Calculated properties

* GdY3S6 (P21/m): DFT-r2SCAN NV (300 K) 2.8e+19 cm⁻³, spacing between the uppermost valence band and the next one of like spin 0.35 eV, energy distance to the opposite-spin VBM 0.00 eV